Simulation summary

HSE06 + SOC predicts that conduction electrons in cubic Ag$_{2}$MoO$_{4}$ [Fd$\bar{3}$m, No. 227] has a Seebeck coefficient S at T = 300 K and doping concentration 1e+18 cm⁻³ of -474 uV/K, a Seebeck coefficient S at T = 300 K and doping concentration 1e+19 cm⁻³ of -280 uV/K, a Seebeck coefficient S at T = 300 K and doping concentration 1e+20 cm⁻³ of -116 uV/K and a Seebeck coefficient S at T = 300 K and doping concentration 1e+21 cm⁻³ of -91 uV/K.

HSE06 + SOC gives conduction electrons in 2-MnP$_{4}$ [P$\bar{1}$, No. 2] a Seebeck coefficient S at T = 300 K and doping concentration 1e+18 cm⁻³ of -504 uV/K, a Seebeck coefficient S at T = 300 K and doping concentration 1e+19 cm⁻³ of -308 uV/K, a Seebeck coefficient S at T = 300 K and doping concentration 1e+20 cm⁻³ of -133 uV/K and a Seebeck coefficient S at T = 300 K and doping concentration 1e+21 cm⁻³ of -85 uV/K.

r2SCAN + SOC predicts that holes in the valence band of orthorhombic WMoS$_{4}$ [Cmm2, No. 35] (remark: The undoped crystal's own electrons and holes change the coefficient by 10 μV/K or more up to 10¹⁸ per cm³ at 900 K, and the second set's often at heavier doping and lower temperature too. Those values hang on the gap, and on giving electrons and holes the same relaxation time. r2SCAN usually makes a gap too narrow. HSE06 gives these bands a gap of 1.49 eV) has a Seebeck coefficient S at T = 300 K and doping concentration 1e+18 cm⁻³ of 459 uV/K, a Seebeck coefficient S at T = 300 K and doping concentration 1e+19 cm⁻³ of 265 uV/K, a Seebeck coefficient S at T = 300 K and doping concentration 1e+20 cm⁻³ of 100 uV/K and a Seebeck coefficient S at T = 300 K and doping concentration 1e+21 cm⁻³ of 26 uV/K.

r2SCAN + SOC predicts that electrons in Ti2Pt2InBi [I-42d] (remark: The undoped crystal's own electrons and holes change the coefficient by 10 μV/K or more up to 10¹⁸ per cm³ at 600 K and up to 10²⁰ at 900 K, and the second set's often at heavier doping and lower temperature too. Those values, of which some even have their sign reversed, hang on the gap, and on giving electrons and holes the same relaxation time) has a Seebeck coefficient S at T = 300 K and doping concentration 1e+18 cm⁻³ of -694 uV/K, a Seebeck coefficient S at T = 300 K and doping concentration 1e+19 cm⁻³ of -496 uV/K, a Seebeck coefficient S at T = 300 K and doping concentration 1e+20 cm⁻³ of -302 uV/K and a Seebeck coefficient S at T = 300 K and doping concentration 1e+21 cm⁻³ of -126 uV/K.

r2SCAN + SOC gives conduction electrons in monoclinic Cd$_{2}$Ge$_{2}$As$_{3}$P [C2, No. 5] (remark: The undoped crystal's own electrons and holes change the coefficient by 10 μV/K or more up to 10¹⁸ per cm³ at 900 K, and the second set's often at heavier doping and lower temperature too. Those values hang on the gap, and on giving electrons and holes the same relaxation time. r2SCAN usually makes a gap too narrow. HSE06 gives these bands a gap of 0.83 eV) a Seebeck coefficient S at T = 300 K and doping concentration 1e+18 cm⁻³ of -125 uV/K and a Seebeck coefficient S at T = 300 K and doping concentration 1e+19 cm⁻³ of -40 uV/K.

r2SCAN + SOC gives conduction electrons in orthorhombic Ca$_{5}$Te$_{4}$S [Immm, No. 71] a Seebeck coefficient S at T = 300 K and doping concentration 1e+18 cm⁻³ of -493 uV/K, a Seebeck coefficient S at T = 300 K and doping concentration 1e+19 cm⁻³ of -297 uV/K, a Seebeck coefficient S at T = 300 K and doping concentration 1e+20 cm⁻³ of -119 uV/K and a Seebeck coefficient S at T = 300 K and doping concentration 1e+21 cm⁻³ of -33 uV/K.

r2SCAN + SOC predicts that conduction electrons in elpasolite Rb$_{2}$NaYF$_{6}$ [Fm$\bar{3}$m, No. 225] has a Seebeck coefficient S at T = 300 K and doping concentration 1e+18 cm⁻³ of -407 uV/K, a Seebeck coefficient S at T = 300 K and doping concentration 1e+19 cm⁻³ of -216 uV/K and a Seebeck coefficient S at T = 300 K and doping concentration 1e+20 cm⁻³ of -70 uV/K.

r2SCAN + SOC predicts that conduction electrons in tetragonal AgAlGeSe$_{4}$ [I$\bar{4}$, No. 82] has a Seebeck coefficient S at T = 300 K and doping concentration 1e+18 cm⁻³ of -445 uV/K, a Seebeck coefficient S at T = 300 K and doping concentration 1e+19 cm⁻³ of -254 uV/K, a Seebeck coefficient S at T = 300 K and doping concentration 1e+20 cm⁻³ of -102 uV/K and a Seebeck coefficient S at T = 300 K and doping concentration 1e+21 cm⁻³ of -48 uV/K.

r2SCAN + SOC predicts that conduction electrons in pyrite-type NiAs$_{2}$ [Pa$\bar{3}$, No. 205] (remark: The undoped crystal's own electrons and holes change the coefficient by 10 μV/K or more up to 10²¹ per cm³ at 300 K, up to 10²¹ at 600 K and up to 10²¹ at 900 K, and the second set's often at heavier doping and lower temperature too. Those values, of which some even have their sign reversed, hang on the overlap, and on giving electrons and holes the same relaxation time. r2SCAN can close a real gap. HSE06 gives these bands no gap) has a Seebeck coefficient S at T = 300 K and doping concentration 1e+18 cm⁻³ of 28 uV/K, a Seebeck coefficient S at T = 300 K and doping concentration 1e+19 cm⁻³ of 28 uV/K, a Seebeck coefficient S at T = 300 K and doping concentration 1e+20 cm⁻³ of 27 uV/K and a Seebeck coefficient S at T = 300 K and doping concentration 1e+21 cm⁻³ of 8 uV/K.

HSE06 + SOC predicts that holes in the valence band of rhombohedral SnSiO$_{3}$ [R$\bar{3}$, No. 148] has a Seebeck coefficient S at T = 300 K and doping concentration 1e+18 cm⁻³ of 384 uV/K, a Seebeck coefficient S at T = 300 K and doping concentration 1e+19 cm⁻³ of 195 uV/K and a Seebeck coefficient S at T = 300 K and doping concentration 1e+20 cm⁻³ of 60 uV/K.

HSE06 + SOC gives conduction electrons in rhombohedral Ba$_{3}$YInS$_{6}$ [R$\bar{3}$c, No. 167] a Seebeck coefficient S at T = 300 K and doping concentration 1e+18 cm⁻³ of -430 uV/K, a Seebeck coefficient S at T = 300 K and doping concentration 1e+19 cm⁻³ of -241 uV/K and a Seebeck coefficient S at T = 300 K and doping concentration 1e+20 cm⁻³ of -114 uV/K.

HSE06 + SOC predicts that conduction electrons in trigonal HgAs$_{2}$O$_{6}$ [P$\bar{3}$1m, No. 162] has a Seebeck coefficient S at T = 300 K and doping concentration 1e+18 cm⁻³ of -313 uV/K, a Seebeck coefficient S at T = 300 K and doping concentration 1e+19 cm⁻³ of -136 uV/K and a Seebeck coefficient S at T = 300 K and doping concentration 1e+20 cm⁻³ of -35 uV/K.